Calculated properties

[r²SCAN] TlGe3TaO9 (space group P-6c2): bulk modulus = 76 GPa
[r²SCAN] Suzuki-type Li6MgBr8 (space group Fm-3m): vibrational free energy (50 K) = 27 meV/atom, vibrational free energy (100 K) = 22 meV/atom, vibrational free energy (200 K) = -1 meV/atom, vibrational free energy (298 K) = -34 meV/atom, vibrational free energy (600 K) = -180 meV/atom, vibrational free energy (1000 K) = -434 meV/atom
[r²SCAN] PdGa₃ (space group #136): density = 7.00 g/cm³, energy above competing phases = 167 meV/atom, cohesive energy = 3.34 eV/atom, states at Fermi level = 0.34 per eV per atom
[r²SCAN+rVV10] Sn₄Bi₂Sb (space group #166): bulk modulus = 47 GPa
[r²SCAN+rVV10] Pmn21 Cu2MgSiS4(110) on Pm-3m KHgF3(100): work of separation = 1.21 J/m², shortest distance across = 1.85 Å, interface dipole = 0.06 eV
[r²SCAN with HSE06 band edges] Ca₂HfZrO₆ (space group #14), N-for-O substitution (N_O), 4e site (0.14, 0.2, 0.44) (remark: further charges may be stable): zero phonon line (electron capture at charge 0) = 3.59 eV, relaxation energy (electron capture at charge 0) = 1.25 eV, mean phonon energy (electron capture at charge 0) = 54 meV, lower bound on the Huang Rhys factor (electron capture at charge 0) = 23.2, emission peak if radiative (electron capture at charge 0) = 2.34 eV
[GGA-PBEsol] CeYAg₄In₂ (space group #123) (remark: doubtful): density of states within about 0.2 eV of the Fermi level = 1.150 states/eV per atom, largest spin moment on one atom = 0.669 μB
[r²SCAN] MgHf₄Se₈ (space group #12): electrons per atom (filled shells, Hf 5d) = 2.8, electrons per atom (filled shells, Se 4p) = 4.6, band centre from the Fermi level (filled shells, Se 4p) = -4.02 eV
[r²SCAN] AgBiVO5 (space group C2/c): states at Fermi level with spin-orbit coupling = 0.06 per eV per atom
[r²SCAN] V₅Mo₂Al₂ (space group #2): elastic constant (C44) = 46.5 GPa, elastic constant (C55) = 69.1 GPa, elastic constant (C66) = 53.9 GPa, elastic constant (C15) = 13.3 GPa
[r²SCAN] Ba₃YTc₂O₉ (space group #194): plasma frequency = 0.48 eV, rms Fermi velocity = 0.61 ×10⁵ m/s, resistivity times mean free path = 151 ×10⁻¹⁶ Ω m², lowest plasma frequency = 0.09 eV, highest plasma frequency = 0.59 eV, resistivity times mean free path along best axis = 104 ×10⁻¹⁶ Ω m²
[r²SCAN] Ba₂Ag₅Ga₄ (space group #69): resistivity times mean free path along worst axis = 22.8 ×10⁻¹⁶ Ω m²
[r²SCAN] Tm₂Pd₂In (space group #127): mean Bader charge (Tm) = 1.60 e, mean Bader charge (Pd) = -1.37 e, mean Bader charge (In) = -0.46 e
[r²SCAN+rVV10] C19H17NS2 (space group P-1): energy above hull = 171 meV/atom, cohesive energy = 5.05 eV/atom, density = 1.38 g/cm³
[r²SCAN+U] GaTiV₂O₆ (space group #146): largest spin moment within a sphere = 2.00 μB
[r²SCAN+rVV10] AuH₃SI₃ (space group #7): mean Bader charge (Au) = 0.07 e, mean Bader charge (H) = 0.15 e, mean Bader charge (S) = 0.19 e, mean Bader charge (I) = -0.24 e
[DD-RSH-CAM] Rb₂Te₃ (space group #62), F-for-Te substitution (F_Te), on the 4c site with fractional coordinates (0.24, 0.25, 0.78): transition level above valence band (+1/0) = 0.55 eV, transition level below conduction band (+1/0) = 1.08 eV, transition level above valence band (0/-1) = 0.82 eV, transition level below conduction band (0/-1) = 0.81 eV
[r²SCAN] SrCu₂In₂ (space group #12): interband ε2 (0.5 eV) = 44, interband ε2 (0.75 eV) = 38, interband ε2 (1 eV) = 22, interband ε2 (1.25 eV) = 20, interband ε2 (1.5 eV) = 20, interband ε2 (2 eV) = 9.9
[r²SCAN+U+rVV10] (NH₄)₂VOF₄·H₂O (space group #14): formation energy = -1.40 eV per atom
[r²SCAN] Mn₂SnS₄ (space group #10): magnetic moment = 1.17 μB per atom
[r²SCAN] amorphous (Zr₀.₃₈Hf₀.₃₇Ti₀.₂₅)O₂ (remark: a learned potential made the glass): static dielectric constant = 22.736
[HSE] RbSi₂O₄(OH) (space group #12): calculated least direct gap = 6.55 eV
[r²SCAN + SOC] CsHS₂O₇ (space group #2), p-type conduction (remark: The holes are so heavy that they may hop rather than move in bands, which the calculation assumes): Seebeck coefficient at 600 K (doping 1e+18 per cm³) = 785 μV/K, Seebeck coefficient at 600 K (doping 1e+19 per cm³) = 586 μV/K, Seebeck coefficient at 600 K (doping 1e+20 per cm³) = 388 μV/K, Seebeck coefficient at 600 K (doping 1e+21 per cm³) = 185 μV/K
[r²SCAN] Nb₂Cr₃Si (space group #166): interband ε2 (0.5 eV) = 79, interband ε2 (0.75 eV) = 56, interband ε2 (1 eV) = 55, interband ε2 (1.25 eV) = 48, interband ε2 (1.5 eV) = 41, interband ε2 (2 eV) = 30
[r²SCAN+D3(BJ)] LiO₂Cl (space group #63): calculated smallest direct gap = 3.641 eV
[r²SCAN] Ti4V9Al11 (space group Cmmm): states at the Fermi level = 0.55 per eV per atom
[r²SCAN] Ca₂Pt₄GaSn₃ (space group #115): nearest neighbours (Pt–Sn) = 2.60 Å, nearest neighbours (Pt–Ga) = 2.62 Å, nearest neighbours (Ca–Pt) = 3.38 Å
[r²SCAN] Ti₃Mo₂Si₃ (space group #38), (231) surface plane: surface energy = 2.09 J/m²
[HSE] BaCaZnP2 (space group Cmc21), Ca vacancy (remark: further charges may be stable): transition level above valence band (+2/0) = 0.16 eV, transition level below conduction band (+2/0) = 1.03 eV, transition level above valence band (0/-2) = 0.25 eV, transition level below conduction band (0/-2) = 0.94 eV
[r²SCAN] SrPdVO₅ (space group #2): mean on site force constant (Sr) = 104 N/m, mean on site force constant (Pd) = 356 N/m, mean on site force constant (V) = 768 N/m, mean on site force constant (O) = 223 N/m
[r²SCAN] PdPt₃B₂ (space group #6): plasma frequency = 5.60 eV, rms Fermi velocity = 8.58 ×10⁵ m/s, resistivity times mean free path = 13.6 ×10⁻¹⁶ Ω m², lowest plasma frequency = 4.58 eV, highest plasma frequency = 6.51 eV, resistivity times mean free path along best axis = 9.94 ×10⁻¹⁶ Ω m²
[r²SCAN] Li₉Al₄ (space group #12): absorption of a small sphere in water (400 to 700 nm) = 14 μm²/μm³, absorption of a small sphere in water (700 to 1350 nm) = 9.7 μm²/μm³